Calculated properties

Calculations on Mo3RbSe3 (P63/m, no. 176) with SevenNet-l3i5 (machine-learned potential) yield a conventional cell volume of 360.0 Å³, a number of formula units Z of 2 and a volume per atom of 25.72 Å³.
With DFT (PBE), we obtain for normal spinel magnesium orthostannate (Fd-3m, no. 227) a unit cell volume of 652.2 Å³, a number of atoms in the cell of 56 and a volume per atom of 11.65 Å³.
Calculations on CaNi2Zn10 (Fmmm, no. 69) with r2SCAN meta-GGA yield a unit cell volume (Z = 4) of 759.7 Å³.
With SevenNet-0 (machine-learned potential), we obtain for Co2MoSi2Ti (Pmc21, no. 26) a volume of the conventional unit cell of 154.5 Å³ and a number of atoms in the cell of 12.
Calculations on Al31Ir32Zn (Im-3m, no. 229) with r2SCAN meta-GGA yield a unit cell volume of 1715 Å³, a number of formula units Z of 2 and a volume per atom of 13.40 Å³.
With HSE06 hybrid DFT, we obtain for AsGa5Sb4 (I-4, no. 82) a cell volume V of 551.6 Å³ and a number of formula units Z of 2.
With HSE06+D3(BJ), we obtain for Hf2TiSe6 (P-3m1) a volume of the unit cell of 203.2 Å³, a number of formula units Z of 1 and a volume per atom of 22.58 Å³.
With r2SCAN+rVV10, we obtain for BaN2Pa (P4/nmm, no. 129) a conventional cell volume (8 atoms) of 166.8 Å³.
Calculations on silver telluride (Cmce, no. 64) with DFT (PBEsol) yield a unit cell volume (12 atoms) of 272.1 Å³.
With r2SCAN meta-GGA, we obtain for AlLa17Si18Zn17Zr (Pmm2, no. 25) a unit cell volume of 1204 Å³, a number of formula units Z of 1 and a volume per atom of 22.29 Å³.
With DFT (PBEsol), we obtain for AsBi3Pd4Zr3 (I222, no. 23) a unit cell volume of 500.5 Å³, a number of formula units Z of 2 and a volume per atom of 22.75 Å³.
Calculations on dicalcium silicide (Fm-3m, no. 225) with HSE06 hybrid DFT yield a cell volume V of 369.1 Å³ and a number of atoms in the cell of 12.
With r2SCAN+U+rVV10, we obtain for Br6CsTlW (P-31c, no. 163) a volume of the conventional unit cell of 708.1 Å³ and a number of formula units Z of 2.
Calculations on LaY3Si6N8O6 (Cm) with MACE-MPA-0 (machine-learned potential) yield a cell volume of 588.3 Å³ and a number of formula units Z of 2.
Calculations on AuS5SbSn2 (P3m1, no. 156) with DFT (PBE) yield a unit cell volume (Z = 1) of 221.7 Å³.
Calculations on Ti2Cu (I4/mmm) with DFT-LDA yield a conventional cell volume of 86.00 Å³ and a number of atoms in the cell of 6.